DFT results

r2SCAN+U+rVV10 gives AgTiF6 (space group P-1, No. 2) a net magnetic moment μ of 0.00 Bohr magnetons per atom. r2SCAN+rVV10 predicts that Ba2Au2AsP (space group P-6m2, No. 187) has a reflectivity (450 nm) of 38 %, a reflectivity (550 nm) of 46 %, a reflectivity (633 nm) of 41 % and a reflectivity (650 nm) of 40 %. DFT (r2SCAN) gives Rh2Zn3Ga2 (space group C2/m, No. 12) a Ga 4p orbital occupancy per atom of 2.5 and an E_F-referenced center of mass of the occupied Ga 4p partial DOS of -4.19 eV. DFT (r2SCAN) predicts that migration of the Ag interstitial in 3C-carborundum (charge state +1) (remark: this method missed its lab check) has an activation energy for 3D migration of 1.06 eV. r2SCAN+rVV10 predicts that RbLuZnS3 (space group Cmcm) has a Rb 4p orbital occupancy per atom of 6.0, a barycentre of the filled part of the Rb 4p band referenced to the valence band edge E_v of -10.12 eV, a Lu 5d orbital occupancy per atom of 2.0, a Lu 4f orbital occupancy per atom of 14, a barycentre of the filled part of the Lu 4f band referenced to the valence band edge E_v of -3.70 eV and a Zn 3d orbital occupancy per atom of 10. r2SCAN+rVV10 predicts that Fd-3m Mg2GeO4(110) on P21/c SrBiO3(010) has a work of separation (WoS) of 2.53 J/m2, a minimum atom–atom distance between film and substrate of 1.77 Å and an interface dipole potential of 1.54 eV. r2SCAN+rVV10 gives a (0001)-oriented surface of 18R-stannic selenide an E_surf of 0.15 J/m2. DFT (r2SCAN) gives CuZn3W4O16 (space group P2, No. 3) a bandgap pressure coefficient α_P of -21.3 meV/GPa, a calculated volume deformation potential of the band gap a_V of 3.12 eV and a bulk modulus B of 146 GPa. HSE06 + SOC gives holes in HfOs (space group Pm-3m) a Seebeck coefficient at 900 K and a carrier concentration of 1e+18 cm⁻³ of 18 μV K⁻¹, a Seebeck coefficient at 900 K and a carrier concentration of 1e+19 cm⁻³ of 18 μV K⁻¹, a Seebeck coefficient at 900 K and a carrier concentration of 1e+20 cm⁻³ of 18 μV K⁻¹ and a Seebeck coefficient at 900 K and a carrier concentration of 1e+21 cm⁻³ of 23 μV K⁻¹. DFT (r2SCAN) predicts that ordered Ba0.5Sr0.5O (space group R-3m, No. 166) (at a temperature of 300 K) has a lattice heat conductivity of 3.9 W m⁻¹ K⁻¹, a κ_L (isotopically pure) of 4.0 W m⁻¹ K⁻¹, a lattice thermal conductivity at a crystallite size of 100 nm of 3.0 W m⁻¹ K⁻¹, a lattice heat diffusivity of 2.0 mm²/s, a ρc_v of 1.99 MJ/(m³ K) and a heat-capacity-weighted anharmonic phonon linewidth as a percentage of frequency of 4.7. HSE06 + SOC predicts that holes in AuInS2 (space group P63/mmc, No. 194) has a Seebeck coefficient at 900 K and a carrier concentration of 1e+18 cm⁻³ of 761 μV K⁻¹, a Seebeck coefficient at 900 K and a carrier concentration of 1e+19 cm⁻³ of 563 μV K⁻¹, a Seebeck coefficient at 900 K and a carrier concentration of 1e+20 cm⁻³ of 365 μV K⁻¹ and a Seebeck coefficient at 900 K and a carrier concentration of 1e+21 cm⁻³ of 170 μV K⁻¹. rev-vdW-DF2 gives a two-dimensional crystal of ordered Sn0.625Ge0.375O (space group Pmm2, No. 25) (thickness of 2 layers) an energy of cleavage of 0.44 J/m2. r2SCAN+rVV10 gives CsPd2Te3 (space group P-3m1, No. 164) a ΔE_f of -0.63 eV per atom. r2SCAN+rVV10 gives Ag2GaSbSe4 (space group I-4, No. 82) a ΔE_f of -0.25 eV per atom. DFT (r2SCAN) gives a (110)-oriented surface of Nb3Al2N (space group P4132, No. 213) (outermost layer 2 Nb, subsurface 2 Al) a directionally averaged tensile surface stress of 1.6 N/m. Ziman's formula (on r2SCAN's electron-phonon coupling, with PBEsol's spin-orbit correction) gives CsHf3Bi4Te (space group P6/mmm, No. 191) (spin-orbit: if heavy) a phonon-limited TCR at 300 K (r2SCAN, including any SOC correction) of 0.342 % per K. r2SCAN+rVV10 predicts that PrFe(CN)6·4H2O (space group Cmcm, No. 63) has a ΔE to next VB (same spin) of 0.01 eV. DFT (r2SCAN) gives SrCuCr2O8 (space group P-1) (at 300 K) a median phonon MFP for thermal transport of 2.7 nm, a median speed of heat-carrying phonons of 2.2 km s⁻¹ and a median lifetime of heat-carrying phonons of 1.3 ps. r2SCAN with HSE06 band edges predicts that Sb on Sn's site in pyrite-type SnO2 (space group Pa-3) (in the growth that favours it most) (remark: further charges may be stable) has an E_form at the VBM (q = +1) of -2.65 eV. DFT (r2SCAN) predicts that a (100)-oriented surface of MgAg2TiS4 (space group I-4, No. 82) (d_slab = 11.3 Å) has an E_surf of 0.54 J/m2. DFT (r2SCAN) gives Al2SiO5 (space group Pm, No. 6) a mean Bader charge on aluminum atoms of 2.59 e, a mean Bader charge on silicon atoms of 3.33 e and a mean Bader charge on oxygen atoms of -1.70 e. DFT (r2SCAN) gives zinkosite (zinc(II) sulfate) a bulk modulus B of 80 GPa. hybrid DFT (HSE06) gives Cu2MgSnTe4 (space group I-42m, No. 121) a hole Fermi surface complexity factor (HSE06) of 1.7, a smallest eigenvalue of the HSE06 hole effective mass tensor of 0.45 mₑ, a HSE06 hole effective mass along the heaviest direction of 0.49 mₑ, a smallest HSE06 direct gap between the top two valence bands near the band edge of 0.01 eV, an assured HSE06 complexity factor for holes of 1.7 and an assured DOS mass m_d* for holes from HSE06 of 0.67 mₑ. DFT (r2SCAN) predicts that ordered NiSe0.75S0.25 (space group Pmn21, No. 31) has a Ni 3d orbital occupancy per atom of 8.7, an E_F-referenced center of mass of the occupied Ni 3d partial DOS of -2.20 eV, a Se 4p orbital occupancy per atom of 4.5, an E_F-referenced center of mass of the occupied Se 4p partial DOS of -4.14 eV, a S 3p orbital occupancy per atom of 4.5 and an E_F-referenced center of mass of the occupied S 3p partial DOS of -5.10 eV.